Formula & Space group & Theory & Remark & Result & experiment \\
\hline
orthorhombic Rb$_{2}$NaMgCl$_{5}$ & Cmc2$_{1}$ & r2SCAN+rVV10 & - & calculated E$_{g}$^dir 5.12 eV & - \\
monoclinic InTiI$_{4}$ & C2/m & r2SCAN+U+rVV10 & - & calculated E$_{g}$^dir 0.82 eV; calculated electronic band gap E$_{g}$ with SOC included 0.52 eV & - \\
rhombohedral Cs$_{2}$Pd$_{3}$SnSe$_{6}$ & R$\bar{3}$m & DFT-HSE06 & - & calculated E$_{g}$^dir 1.72 eV & - \\
Ce3Ga3Ge2O10S3 & P-62c & HSEsol & - & calculated E$_{g}$^dir 2.87 eV & - \\
triclinic C$_{11}$H$_{13}$N$_{5}$O$_{5}$ & P1 & DFT-HSE06 & - & calculated E$_{g}$^dir 4.05 eV; calculated electronic band gap E$_{g}$ with SOC included 4.05 eV & - \\
monoclinic BaZrV$_{2}$O$_{8}$ & C2/m & DFT-HSE06 & - & calculated E$_{g}$^dir 4.62 eV; calculated electronic band gap E$_{g}$ with SOC included 4.55 eV & - \\
triclinic Ca$_{3}$Al$_{3}$N$_{5}$ & P$\bar{1}$ & DFT-HSE06 & - & calculated E$_{g}$^dir 3.96 eV; ρ$_{calc}$ 3.11 g/cc; energy above the lowest-energy combination of other phases -7 meV atom⁻¹ & - \\
Pr2ErIn3Te6 & C2/m, No. 12 & DFT-HSE06 & 4f levels left out & calculated E$_{g}$^dir 0.97 eV & - \\
CuFe2InSe4 & I-42m & DFT-HSE06 & - & calculated E$_{g}$^dir 2.08 eV & - \\
monoclinic Cs$_{3}$PmDy$_{2}$Te$_{6}$ & C2/m & r2SCAN+rVV10 & 4f levels left out & calculated E$_{g}$^dir 2.07 eV; calculated electronic band gap E$_{g}$ with SOC included 1.20 eV; calculated smallest direct gap including spin–orbit coupling (SOC) 1.94 eV & - \\
triclinic C$_{20}$H$_{14}$S$_{2}$ & P$\bar{1}$ & r2SCAN+rVV10 & - & calculated E$_{g}$^dir 2.21 eV & - \\
orthoferrite SmFeO$_{3}$ & - & DFT-HSE06 & 4f levels left out & calculated E$_{g}$^dir 3.63 eV & optical gap = 2.06 eV \\
monoclinic Sr$_{2}$LuTaO$_{6}$ & P2$_{1}$/c & DFT-r2SCAN & - & calculated E$_{g}$^dir 4.22 eV; calculated electronic band gap E$_{g}$ with SOC included 3.99 eV & - \\
monoclinic C$_{6}$H$_{5}$O$_{4}$N$_{3}$ & P2$_{1}$/c & DFT-HSE06 & - & calculated E$_{g}$^dir 2.76 eV & - \\
tetragonal In$_{2}$MoO$_{6}$ & P4$_{1}$ & DFT-r2SCAN & - & calculated E$_{g}$^dir 2.77 eV & - \\
monoclinic GdAtCl$_{2}$ & C2/m & DFT-HSE06 & - & calculated E$_{g}$^dir 4.08 eV; calculated electronic band gap E$_{g}$ with SOC included 3.16 eV & - \\
tetragonal RuB$_{4}$ & P4$_{2}$/nmc & DFT-HSE06 & - & calculated E$_{g}$^dir 2.54 eV; calculated electronic band gap E$_{g}$ with SOC included 2.38 eV; ρ$_{calc}$ 6.25 g/cc; energy above the lowest-energy combination of other phases 143 meV atom⁻¹ & - \\
orthorhombic Y$_{2}$P$_{4}$O$_{13}$ & C222$_{1}$ & DFT-HSE06 & - & calculated E$_{g}$^dir 7.61 eV & - \\
monoclinic YbSnI$_{4}$ & P2/m & r2SCAN+rVV10 & - & calculated E$_{g}$^dir 0.55 eV; calculated electronic band gap E$_{g}$ with SOC included 0.18 eV & - \\
monoclinic CaFeSiO$_{4}$·H$_{2}$O & Cc & DFT-HSE06 & - & calculated E$_{g}$^dir 3.37 eV & - \\
monoclinic CsCdAsO$_{4}$ & P2$_{1}$/m & DFT-HSE06 & - & calculated E$_{g}$^dir 4.42 eV & - \\
orthorhombic AlCrS$_{3}$ & Pnma & DFT-r2SCAN & - & calculated E$_{g}$^dir 2.14 eV & - \\
orthorhombic AcTaO$_{4}$ & Cmc2$_{1}$ & DFT-HSE06 & - & calculated E$_{g}$^dir 4.93 eV; calculated electronic band gap E$_{g}$ with SOC included 4.74 eV; ρ$_{calc}$ 9.20 g/cc; energy above the lowest-energy combination of other phases -79 meV atom⁻¹ & - \\
cubic (NH$_{4}$)$_{2}$TeBr$_{6}$ & - & DFT-HSE06 & - & calculated E$_{g}$^dir 2.69 eV; calculated electronic band gap E$_{g}$ with SOC included 2.24 eV; calculated smallest direct gap including spin–orbit coupling (SOC) 2.58 eV & - \\